Simulation summary

| formula | symmetry | theory | result |
|---|---|---|---|
| AlRe3Sc2 | P6_3/mmc, no. 194 | r2SCAN | imaginary part of the interband dielectric function at 3 eV 20; imaginary part of the interband dielectric function at 5 eV 9.2 |
| SnAu2P2 | Cmcm, no. 63 | r2SCAN | imaginary part of the interband dielectric function at 0.5 eV 45; imaginary part of the interband dielectric function at 0.75 eV 41; imaginary part of the interband dielectric function at 1 eV 33; imaginary part of the interband dielectric function at 1.25 eV 20; imaginary part of the interband dielectric function at 1.5 eV 14; imaginary part of the interband dielectric function at 2 eV 14 |